DFT results

Q: What does r2SCAN+rVV10 give for the Zr (0001)/single-layer GaTe contact (remark: the sheet didn't stay whole)?
A: The unrelaxed separation energy per unit area is 3.379 J m⁻², the equilibrium interlayer distance deq is 2.278 angstrom, the work function Φ of the contact is 4.348 eV and the sheet-induced vacuum level shift is 0.185 eV.

Q: What does r²SCAN give for amorphous zirconium-nickel (66 at.% Zr and 34 at.% Ni) (remark: a learned potential made the glass)?
A: The mass density (ρ) is 7.13 g cm⁻³.

Q: What does r²SCAN give for NiCuSn4 in P4/mmm?
A: The 5p orbital population per Sn atom (occupied states) is 2.6 and the occupied Sn 5p band centre relative to EF is -3.85 eV.

Q: What does r2SCAN with spin–orbit coupling give for CB electrons in Ca3W2N6 (calcium tungsten nitride) in I4/mmm (remark: The undoped crystal's own electrons and holes change the coefficient by 10 μV/K or more up to 10²⁰ per cm³ at 300 K, up to 10²¹ at 600 K and up to 10²¹ at 900 K, and the second set's often at heavier doping and lower temperature too. Those values, of which some even have their sign reversed, hang on the overlap, and on giving electrons and holes the same relaxation time. r2SCAN can close a real gap. HSE06 gives these bands no gap)?
A: The thermopower S with 1e+18 carriers/cm³ at 900 K is 5 uV/K, the thermopower S with 1e+19 carriers/cm³ at 900 K is 5 uV/K, the thermopower S with 1e+20 carriers/cm³ at 900 K is 4 uV/K and the thermopower S with 1e+21 carriers/cm³ at 900 K is -9 uV/K.

Task: estimate the r²SCAN result for BaLa2GeN4 in Cmcm.
Answer: calculated density 6.34 g cm⁻³

Task: estimate the r²SCAN result for Ra2OsO6 (radium osmium oxide) in Fm-3m.
Answer: magnetic moment 0.0 μB/atom

Task: estimate the HSE result for Ag2Si4BiAs5 in P1.
Answer: calculated E_gap 0.3 eV

Q: What does r²SCAN give for the Sc-Pd-Ga compound ScPd7Ga2 in I4/mmm (remark: metallic, and in good metals electrons carry most of the heat)?
A: The B/G is 3.09, the speed of longitudinal sound waves is 4.75 km/s, the transverse elastic wave velocity vt is 2.26 km/s, the average sound velocity is 2.54 km/s, the Debye temperature (ΘD) is 300 K and the lower limit of lattice thermal conductivity is 0.81 W m-1 K-1.